crystal  space group  functional  unit cell volume (Z = 2) [Å³]
Pb3ZrTi2O9  Cmmm  PBEsol  384.3
SnPbSeTe  P4/nmm  r2SCAN+rVV10  242.6